First-principles data

## Sn<sub>4</sub>Tl<sub>3</sub>CsS<sub>6</sub> [P-1, No. 2]
r2SCAN+rVV10 results
magnetization M: 0.00 μ_B/atom

## TaCrO<sub>4</sub> [P4<sub>2</sub>/n, No. 86]
r2SCAN+U results
remark: the magnetic order is undecided
magnetization M: 0.50 μ_B/atom

## Na3RuO4 [P2/c]
r2SCAN meta-GGA results
magnetization M: 0.00 μ_B/atom

## La6PdAu2 [P21/c]
r2SCAN meta-GGA results
magnetization M: 0.14 μ_B/atom